First-principles data

According to PBEsol+D3(BJ), Ba2MgS2Br2 (I4/mmm) has a cell volume V (Z = 2) of 383.4 Å³.
At the r2SCAN meta-GGA level, Pt2O2F3 (C2/c) shows a cell volume V (Z = 4) of 329.6 Å³.